Calculations on sphalerite SeZn with SCAN yield a bulk modulus of 66 GPa. When it is measured, the bulk modulus is 62 GPa (zincblende, ultrasonic).
With r2SCAN+rVV10, we obtain for the (10-1) surface of C13H14Cl2N2Zn (space group P21/m) (ending in 2 H over 2 H (out of C3H4Cl), Cl, 2 C, C3H2Cl (out of C3H4Cl), ZnC2H2, C2H, H, 2 C and C2N2H4) a filled surface states above valence top of 0.34 eV and a tensile surface stress averaged over directions of 0.1 N/m.
Calculations on a platinum-on-silicon substitution (Pt_Si) in a-La₂Si₂O₇ with HSE (remark: this method missed its lab check; a learned potential made the glass) yield a standard deviation over sites of the vertical level above valence band (charge -3 to -4) of 0.63 eV and a standard deviation over sites of the vertical level above valence band (charge -4 to -3) of 0.40 eV.
Calculations on TiMnRhPb (space group F-43m) with HSEsol (remark: without LO-TO splitting) yield a highest zone-center phonon frequency of 248 cm-1.
With r²SCAN, we obtain for ordered Ta₀.₅Nb₀.₅Mn₂ (space group F4̄3m, No. 216) an elastic constant (C11) of 232 GPa, an elastic constant (C12) of 48.6 GPa and an elastic constant (C44) of 96.2 GPa.
Calculations on BCaGaO₄ (space group Ccc2, No. 37) with r²SCAN yield a rms displacement at 298 K (B, a) of 0.087 Å, a rms displacement at 298 K (B, b) of 0.094 Å, a rms displacement at 298 K (B, c) of 0.091 Å, a rms displacement at 298 K (O, a) of 0.109 Å, a rms displacement at 298 K (O, b) of 0.114 Å and a rms displacement at 298 K (O, c) of 0.095 Å.
With r2SCAN+SOC, we obtain for τ-boride B₆Co₂₁Ta₂ a spin magnetisation of 1.02 T.
Calculations on ordered FrBr₀.₄I₀.₆ (space group C2/m, No. 12) with PET-MAD-S 1.6+D3(BJ) (machine-learned potential) yield a shear modulus (Hill average) of 4.61 GPa, a Young's modulus (Hill average) of 12.01 GPa, a Poisson's ratio (Hill average) of 0.301, a longitudinal speed of sound in a polycrystal of 1.802 km/s, a transverse speed of sound in a polycrystal of 0.961 km/s and an elastic Debye temperature of 84.03 K.
With HSE, we obtain for holes trapped by the film itself in amorphous SiO2 (remark: this method failed its lab check; a learned potential made the glass; HSE06 spreads holes too much in silica; often metastable) a standard deviation over sites of the transition level above valence band (+2/0) of 0.09 eV.
Calculations on Ti3ON (space group Pm) with r²SCAN yield a density of 4.92 g/cm³, an energy above competing phases of 155 meV/atom, a cohesive energy of 6.18 eV/atom and a states at Fermi level of 0.40 per eV per atom.
With r²SCAN, we obtain for the (101) surface of CuScZrS4 (space group Imma) (ending in half a plane of Zr over Cu) a surface energy of 0.9 J/m2.
With HSE, we obtain for CdHg₂In₃O₃Sb₃ (space group Cm, No. 8) a formation energy of -0.4 eV/atom.
With r2SCAN+rVV10, we obtain for HfSSi (space group P4/nmm, No. 129) a bulk modulus of 145 GPa.
With r2SCAN+rVV10, we obtain for NaSe₂Tb (space group R3̄m, No. 166) (600 K) a frequency below which heat is carried in 100 nm grains (50%) of 68 cm-1 and a frequency below which heat is carried in 100 nm grains (90%) of 138 cm-1.
Calculations on CuTi₂Zn₃ (space group Fmmm, No. 69) with r²SCAN yield a field gradient Vzz (Cu) of 3.82 ×10²¹ V/m², a field gradient's asymmetry (Cu) of 0.03, a quadrupole coupling size (Cu) of 20.3 MHz and a highest NQR line (Cu) of 10.2 MHz.
With r²SCAN, we obtain for Al₄AuBa₂Zn₃ (space group P4̄m2, No. 115) a mean Bader charge (Ba) of 1.20 e, a mean Bader charge (Au) of -1.93 e, a mean Bader charge (Zn) of -0.92 e and a mean Bader charge (Al) of 0.57 e.
Calculations on Al₂P₂Sr (space group P6₃/mmc, No. 194) with r²SCAN yield a distance to the next valence band of 1.38 eV.
With r2SCAN+U, we obtain for Cs2KV3F12 (space group P-1) a distance to the next valence band of its spin of 0.03 eV.
Calculations on a defect pair of a fluorine interstitial and a nitrogen-on-oxygen substitution (Fᵢ–N_O) in GaInO₄Zn (space group P2/m, No. 10) (ordered alloy) with HSE (remark: N_O–F_i(+1) can rearrange into a lower defect; the host may rearrange around N_O–F_i(+1); N_O–F_i can rearrange into a lower defect; F_i can rearrange into a lower defect) yield a binding energy (positive if they attract) (Fermi level at mid-gap) of 1.08 eV.
Calculations on Cu3V2F12·12H2O (space group P-1) with r2SCAN+U yield an electron density of states mass of 15 m_e, an effective density of conduction states at 300 K of 1.5e+21 per cm³, a distance to the next conduction band of its spin of 0.00 eV, a distance to the conduction bottom of the other spin of 2.24 eV, a hole mass of 15 m_e and a hole density of states mass of 9.2 m_e.
Calculations on K₂S₃SeSiSr (space group P1, No. 1) with GGA-PBEsol yield a static dielectric constant of 9.
Calculations on F vacancy in BaGeOF4 (space group Pbcm) (site 8e at 0.32 0.58 0.52) with HSE (remark: further charges may be stable) yield a transition level above valence band (+1/-1) of 4.22 eV and a transition level below conduction band (+1/-1) of 2.06 eV.
With r2SCAN+rVV10, we obtain for amorphous Si42Al40Zr18 oxide (remark: a learned potential made the glass) a density of 3.04 g/cm³.
With r2SCAN+rVV10, we obtain for ordered CdTe₀.₇₅Se₀.₂₅ (space group P4̄3m, No. 215) a volume of 33 Å³/atom.
Calculations on K2MnU3O12 (space group R-3m) with r2SCAN+U yield an electron mass (in the ab plane) of 10 m_e and an electron mass (along c) of 3.2 m_e.
With r2SCAN+rVV10, we obtain for NbS₄Se₂Ta₂ (space group Cm, No. 8) an elastic constant (C46) of 2.7 GPa.
With r²SCAN, we obtain for LuPtIn (space group P-62m) a mean Bader charge (Lu) of 1.70 e, a mean Bader charge (Pt) of -1.83 e and a mean Bader charge (In) of 0.13 e.
Calculations on MnFe4B2P (space group I4/mcm) with r2SCAN, from the optical spectrum yield a plasma energy of the free electrons of 3.61 eV.
Calculations on CoNiO₆Y₂ (space group P2₁/c, No. 14) (300 K) with r2SCAN+U yield a lattice thermal conductivity (a) of 7.2 W/(m K), a lattice thermal conductivity (b) of 6.9 W/(m K) and a lattice thermal conductivity (c) of 8.0 W/(m K).
Calculations on NiPd3Sb2 (space group Cmc21) with r²SCAN yield an interband ε2 (3 eV) of 10 and an interband ε2 (5 eV) of 7.9.
Calculations on trigonal ZrS₂(0001) with a CsCl-type NdHg(111) overlayer with r2SCAN+rVV10 (remark: this method failed a lab check: work of separation) yield a work of separation of 1.75 J/m².
Calculations on Al₂Ni₃Zn (space group P4/mmm, No. 123) with r²SCAN yield a bulk modulus of 174 GPa.